r2SCAN predicts that Ca3PdAu3 (C2/m) has a maximum ρλ over the transport axes of 31.7 ×10⁻¹⁶ Ω m². Kwant, on bands from HSE06 with spin-orbit coupling gives MgZnS2 (P-4m2) a tunneling current density at 0.3 V reverse bias of -4.23 log₁₀ of A/cm². AM05 predicts that rhombohedral AgPt$_2$B (#160) has a volume of 13.9 Å³/atom. r2SCAN predicts that Li3Al2 (R-3m) has a temperature coefficient of resistivity at 300 K of 0.40 % per K, an electrical resistivity at 77 K of 1.0 μΩ·cm, a resistivity of a 8 nm nanowire along the most favorable of the three axes at 300 K of 28 μΩ·cm, a current-weighted electron mean free path at 300 K of 17 nm, a Drude momentum relaxation time at 300 K of 16 fs and an electronic thermal conductivity LσT at 300 K (Wiedemann–Franz) of 69 W/m-K. r2SCAN predicts that NiAgIn4 (P4/mmm) has an imaginary part of the interband dielectric function at 3 eV of 9.1 and an imaginary part of the interband dielectric function at 5 eV of 4.2. r2SCAN+U predicts that AgV6O15 (P-1) has a magnetisation μ$_{0M}$ of 0.045 T and a Fermi-level spin polarization of 100 %. r2SCAN predicts that cubic ruthenium ditelluride (#205) has a highest infrared-active longitudinal optical mode frequency of 260 cm⁻¹. r2SCAN gives a (10$\bar{1}$4) slab of hexagonal TaAlN$_2$ (#194) a surface formation energy of 2.84 J m-2. PET-OMat-S (machine-learned potential) gives a (001) slab of monoclinic MnAsSe (#14) (8.0 Å film) a surface formation energy of 0.65 J m-2. r2SCAN predicts that monoclinic YbNaAs$_2$O$_7$ (#5) has a site-projected magnetic moment of Yb of 0.95 μB. PBEsol gives the (10-10) surface of ZrTa2 (P63/mmc) (4.8 Å film) an electron work function of 3.85 eV. r2SCAN+rVV10 shifted to the HSE06 gap gives trigonal ZrCdBr$_6$ (#163) a n$_o$(589 nm) of 2.18 and a n (E ∥ c, λ = 589 nm) of 2.13. r2SCAN+rVV10 gives Au(111) (Fm$\bar{3}$m) on a NiBr$_2$(0001) (R$\bar{3}$m) substrate a shortest nearest-neighbor distance across the interface of 3.39 Å and a dipole potential step across the interface of 0.360 eV. r2SCAN+U gives orthorhombic ordered K$_{0.5}$Li$_{0.5}$PuO$_2$ (#63) a net magnetic moment μ of 1.25 μB per atom. r2SCAN gives trigonal ZnCu$_2$O$_2$ (#152) a density ρ of 6.16 g/cm3, an energy above the lowest-energy combination of other phases of 130 meV atom⁻¹ and a crystal binding energy relative to isolated atoms of 3.82 eV atom⁻¹. r2SCAN shifted to the HSE06 gap predicts that tetragonal ordered CuIn$_{0.5}$Al$_{0.5}$Se$_2$ (#82) has a calculated optical absorption onset relative to E$_g$ of 0.03 eV, a direct absorption onset at α = 10 μm⁻¹ of 2.57 eV, a direct absorption coefficient at 589 nm of 5.7 per μm and a photovoltaic efficiency limit of a 0.5 μm film from direct optical transitions of 30.9 %. vdW-DF2 predicts that orthorhombic Zn$_3$Au$_2$CuPd$_6$ (#65) (at 20 GPa) has a D(E) averaged from about 0.4 eV below to about 0.4 eV above E$_F$ of 0.264 states/eV per atom. r2SCAN+rVV10 predicts that orthorhombic AlYBa$_2$Te$_5$ (#36) has an elastic constant C$_{11}$ of 72.2 GPa, an elastic constant C$_{12}$ of 18.8 GPa, an elastic constant C$_{13}$ of 26.5 GPa, an elastic constant C$_{22}$ of 43.0 GPa, an elastic constant C$_{23}$ of 24.1 GPa and an elastic constant C$_{33}$ of 45.8 GPa. r2SCAN with HSE06 band edges predicts that interstitial S in Y4N2S3 (Pnnm) (remark: further charges may be stable) has a ZPL for capture of a valence-band hole (initial charge state -2) of 1.20 eV. r2SCAN gives orthorhombic Zn$_2$RuY (#62) a volume of 18.0 Å³/atom. rSCAN gives Pb8S4Se3Te (P-1) a calculated widest gap in the density of states around E$_F$ of 0.712 eV and a calculated HOMO-LUMO energy gap ΔE$_{HL}$ of 0.712 eV. r2SCAN predicts that hexagonal Ag$_5$Sb (#189) has an imaginary part of the interband dielectric function at 3 eV of 7.6 and an imaginary part of the interband dielectric function at 5 eV of 4.3. r2SCAN+rVV10 gives monoclinic YAgK$_2$Cl$_6$ (#14) a principal EFG component V$_{zz}$ at the Y site of 0.68 ×10²¹ V/m² and an EFG asymmetry (Y) of 0.40. r2SCAN gives a (0001) slab of rhombohedral Cu$_8$HfMg$_3$ (#160) a surface formation energy of 1.38 J m-2.